Simulation summary

crystal & symmetry & method & remark & E − E(I$\bar{4}$2m ordering) [meV per atom] \\
\hline
HfZr2Pt4Bi4 & Aem2 & hybrid DFT (HSE06) & doubtful: it includes the strain energy of another functional's geometry & 3.148 \\
monoclinic Cu$_{3}$AsS$_{4}$ & No. 7 & WC & doubtful: it includes the strain energy of another functional's geometry & 45.64 \\